Compound, Symmetry, System, Functional, Result
Ni3Ga4P6O24, P-1, "temperature: 300, grain: 20", "Boltzmann equation in PET-OMat, on a structure that the potential relaxed and DFT didn't", "coherence fraction κC/κL at 300 K (MLIP, BTE) 23.05 %; relative contribution of four-phonon processes to the scattering of heat-carrying modes at 300 K, from the Boltzmann transport equation with a machine-learned potential 11.5 %; Λ50 at 300 K (phonon BTE, MLIP) 14.3 nm; 300 K lattice thermal conductivity (LTC) along a from the Peierls–Boltzmann equation using a machine-learned potential 2.59 W m-1 K-1; κ_lat along the b axis at 300 K from the phonon Boltzmann equation with a machine-learned potential 2.05 W m-1 K-1; lattice thermal conductivity along the c axis at 300 K (BTE, MLIP) 1.68 W m-1 K-1"
AuKNpS3, Cmcm, -, r2SCAN+rVV10 shifted to the HSE06 gap, static refractive index n(0) 2.53; clamped-ion dielectric permittivity ε(∞) 6.39; index of refraction n for 589 nm light 2.96; static electronic birefringence 0.421; birefringence (λ = 589 nm) 0.878; photon energy at which the direct absorption coefficient reaches 1 μm⁻¹ 2.05 eV